Q: What does GGA-PBE give for H₂HfWO₆ in R3̄, #148?
A: The conventional cell volume (hexagonal axes, 30 atoms) is 277.0 Å³.

Q: What does HSEsol give for SnCd₆Mg₁₁Se₆S₁₂ in P1, #1?
A: The volume of the conventional unit cell (36 atoms) is 881.3 Å³.

Task: estimate the r²SCAN result for IrLaP in I4₁md, #109.
Answer: volume of the unit cell (12 atoms) 247.7 Å³

Task: estimate the r²SCAN result for NaLi2AlH6 in R3.
Answer: volume of the unit cell (hexagonal axes) 284.1 Å³, number of formula units Z 3 and volume per atom 9.470 Å³

Q: What does r²SCAN give for BaTe₂O₆ in Cmcm, #63?
A: The conventional cell volume (36 atoms) is 528.5 Å³.

Task: estimate the HSE result for Sn2SeS in Pmc21.
Answer: cell volume (8 atoms) 213.3 Å³

Task: estimate the r²SCAN result for SnBa₃O in I4/mcm, #140.
Answer: unit cell volume (20 atoms) 654.6 Å³

Task: estimate the r²SCAN result for Al₃ThLa in Cmcm, #63.
Answer: cell volume V 518.6 Å³ and number of atoms in the cell 20

Q: What does MACE-MPA-0 (machine-learned potential) give for ZrTiSr₂O₆ in C2/m, #12?
A: The conventional cell volume is 266.4 Å³ and the number of formula units Z is 2.

Task: estimate the r2SCAN+rVV10 result for Ruddlesden–Popper Sn₂Ba₃O₇.
Answer: cell volume 367.0 Å³ and number of formula units Z 2

Q: What does r²SCAN give for VAgK₂S₄ in Fddd, #70?
A: The volume of the conventional unit cell (64 atoms) is 1689 Å³ and the volume per atom is 26.39 Å³.

Q: What does r2SCAN+rVV10 give for LaGaO2S in P4mm?
A: The volume of the conventional unit cell (5 atoms) is 83.53 Å³.

Task: estimate the SevenNet-l3i5+D3(BJ) (machine-learned potential) result for Ge₂SiP₃ in Cm, #8.
Answer: cell volume V (Z = 4) 478.2 Å³

Task: estimate the r²SCAN result for W₂CuYBa₄O₁₂ in P4/mmm, #123.
Answer: volume of the conventional unit cell (Z = 1) 288.8 Å³

Q: What does PET-OMATPES (a learned potential that was trained on r2SCAN), at its own relaxed structure and not DFT's give for FeSi-type CrSi?
A: The volume of the unit cell (Z = 4) is 96.88 Å³.

Q: What does r²SCAN give for Ge₆Si₅C₃ in Cm, #8?
A: The volume of the unit cell (Z = 2) is 466.0 Å³ and the volume per atom is 16.64 Å³.